LDA predicts that the (100) face of Sc2 Sn1 Zn2 in P4/mbm, no. 127 (6.8 Å thick) (remark: doubtful: it includes the strain energy of another functional's geometry) has a surface energy per unit area of 1.42 J m-2.
r²SCAN predicts that Ga1 K1 Se2 in Cmc21, no. 36 (spin-paired calculation) has a heat of formation of -1.02 eV/atom.